Simulation summary

Task: estimate the TM result for NbWPd8 [P4/m].
Answer: power reflection coefficient at 589 nm 63.37 %, refractive index n (λ = 589 nm) 4.744, extinction coefficient k at 589 nm 4.338, refractive index n (λ = 193 nm) 0.869 and extinction coefficient k at 193 nm 2.014

Task: estimate the DFT-PBEsol result for LaIn2BiSe4 [P2/m] (+2.4% biaxial strain in the (010) plane).
Answer: power reflection coefficient at 589 nm 48.23 %, refractive index n (λ = 193 nm) 0.842 and extinction coefficient k at 193 nm 1.790

Q: What does DFT-HSE06 give for CdZn3O4 [P-4m2]?
A: The power reflection coefficient at 589 nm is 13.71 %, the refractive index n (λ = 589 nm) is 2.106, the extinction coefficient k at 589 nm is 0.339, the refractive index n (λ = 193 nm) is 1.867 and the extinction coefficient k at 193 nm is 0.354.

Q: What does MS-PBEl give for Pd4Ag5 [C2/m]?
A: The power reflection coefficient at 589 nm is 60.40 %, the refractive index n (λ = 589 nm) is 2.366, the extinction coefficient k at 589 nm is 3.545, the refractive index n (λ = 193 nm) is 1.007 and the extinction coefficient k at 193 nm is 1.318.

Task: estimate the DFT-r2SCAN result for Ti6Bi2P [P-62m].
Answer: power reflection coefficient at 589 nm 51.49 %, refractive index n (λ = 589 nm) 2.654, extinction coefficient k at 589 nm 2.921, refractive index n (λ = 193 nm) 1.609 and extinction coefficient k at 193 nm 2.566

Task: estimate the DFT-PBEsol result for Ag2GeSTe2 [Cmc2_1] (+1.6% strain along the [100] axis, no transverse cell relaxation).
Answer: power reflection coefficient at 589 nm 29.58 %, refractive index n (λ = 589 nm) 2.895, extinction coefficient k at 589 nm 1.128, refractive index n (λ = 193 nm) 1.541 and extinction coefficient k at 193 nm 1.936

Q: What does DFT-PBEsol give for Ta3Ir2PdGaAl2 [Amm2]?
A: The power reflection coefficient at 589 nm is 51.01 %, the refractive index n (λ = 589 nm) is 3.861, the extinction coefficient k at 589 nm is 2.809, the refractive index n (λ = 193 nm) is 1.543 and the extinction coefficient k at 193 nm is 2.444.

Q: What does BEEF-vdW give for GaAlNSb [P3m1]?
A: The power reflection coefficient at 589 nm is 20.52 %, the refractive index n (λ = 589 nm) is 2.442, the extinction coefficient k at 589 nm is 0.666, the refractive index n (λ = 193 nm) is 1.335 and the extinction coefficient k at 193 nm is 2.460.